Simulation summary

F6InRh [#148] was studied in r2SCAN meta-GGA, where its basal-plane hole effective mass equals 16 m₀ and its effective mass of holes in the c direction equals 8.7 m₀. Within r2SCAN+rVV10, Ag2C2O6Sr [#147] is found to have an electron effective mass in the ab plane of 0.57 m₀ and an effective electron mass in the c direction of 0.94 m₀.